Simulation summary

crystal, space group, case, method, result
ordered Sc₀.₅Ga₀.₂₅Al₀.₂₅N, "P2/m, no. 10", -1% [100] uniaxial strain, DFT (r2SCAN), unit-cell parameter a 5.200 Å; lattice parameter b 3.090 Å; lattice constant c 5.327 Å; volumetric mass density 4.987 g/cc; average nearest-neighbor distance 2.121 Å; shortest Sc–neighbor distance in the first coordination shell 2.174 Å
TaCu, -, "(101)-oriented film, approx. thickness: 10 Å, orientation: {221} (parent cubic basis)", DFT-PBEsol, unit-cell parameter a 2.781 Å; lattice parameter b 8.052 Å; average nearest-neighbor distance 2.583 Å; out-of-plane distance between the outermost atoms 9.380 Å